Simulation summary

MgMnPd$_2$ in No. 166 was studied in HSE12s, where its volume equals 15.9 Å³ per atom. Within r2SCAN, 121Sb Mössbauer spectroscopy of Ca$_2$CuAuSb$_2$ in No. 6 is found to have a mean isomer shift against InSb of 1.04 mm/s. Bi$_{14}$MoO$_{24}$ in No. 1 was studied in r2SCAN, where its mean longitudinal polar phonon equals 43 meV. Within r2SCAN, KCr$_5$S$_8$ in No. 12 (600 K) is found to have a median speed (heat carriers along the best direction) of 2.1 km/s and a median lifetime (heat carriers along the best direction) of 1.7 ps.